First-principles data

DFT-r2SCAN predicts that Ag₆MnO₄ (P6₃mc, no. 186) (remark: another spin order may be lower) has a total magnetic moment per formula unit of 2.09 μB.

DFT-PBEsol predicts that Nd₂AuZnSi₂ (P-6m2, no. 187) (remark: another spin order may be lower) has a total magnetic moment per formula unit of 7.18 μB.

r2SCAN+rVV10 predicts that ZrVTe₄ (P-1, no. 2) has a total magnetic moment per formula unit of 2.24 μB.

DFT-PBE gives EuMgIn₃ (I-4m2, no. 119) a total magnetic moment per formula unit of 7.04 μB.

r2SCAN+U gives Ba₂EuPuO₆ (P2₁/c, no. 14) a total magnetic moment per formula unit of 0.00 μB.

DFT-r2SCAN predicts that La2YMg (P4mm) has a total magnetic moment per formula unit of 0.00 μB.

DFT-r2SCAN predicts that ThAlGeSi (P-3m1, no. 164) has a total magnetic moment per formula unit of 0.00 μB.

DFT-HSE06 gives Zr₂NbCo₆Sn₃ (Immm, no. 71) (remark: another spin order may be lower) a total magnetic moment per formula unit of 7.00 μB.

r2SCAN+rVV10 predicts that CoTa₂S₆ (C2/m, no. 12) has a total magnetic moment per formula unit of 0.00 μB.

r2SCAN+U predicts that rhombohedral LaFeO₃ has a total magnetic moment per formula unit of 0.00 μB.

r2SCAN+rVV10 predicts that NaIn₃S₄ (I422, no. 97) has a total magnetic moment per formula unit of 0.00 μB.

DFT-r2SCAN predicts that WTeO₆ (R-3, no. 148) has a total magnetic moment per formula unit of 0.00 μB.

r2SCAN+U gives CoFeSc₂GaO₇ (P6₃mc, no. 186) a total magnetic moment per formula unit of 0.00 μB.

DFT-r2SCAN predicts that Mn₂ReFeB₄ (Pm, no. 6) (remark: another spin order may be lower) has a total magnetic moment per formula unit of 7.58 μB.

DFT-r2SCAN predicts that GaAl₇O₁₂ (R-3, no. 148) has a total magnetic moment per formula unit of 0.00 μB.

DFT-r2SCAN predicts that MgThN₂ (R-3m, no. 166) has a total magnetic moment per formula unit of 0.00 μB.

DFT-r2SCAN predicts that MgRuSi (Pnma, no. 62) has a total magnetic moment per formula unit of 0.00 μB.

r2SCAN+U gives La₃MoO₇ (P2₁2₁2₁, no. 19) a total magnetic moment per formula unit of 0.00 μB.

DFT-PBEsol predicts that FeAl₅ (P-62m, no. 189) has a total magnetic moment per formula unit of 0.20 μB.

DFT-PBE gives K3OCl (Pnma) a total magnetic moment per formula unit of 0.00 μB.

rVV10 predicts that Ni3P (I-4) has a total magnetic moment per formula unit of 0.00 μB.

PBEsol+SOC gives HoNiBi (F-43m) (remark: other calculations of this phase find no net moment) a total magnetic moment per formula unit of 3.69 μB.

HSEsol predicts that ZnBe₄O₅ (Cmc2₁, no. 36) has a total magnetic moment per formula unit of 0.00 μB.

DFT-r2SCAN gives Fe₃CoN (Pm-3m, no. 221) a total magnetic moment per formula unit of 9.92 μB.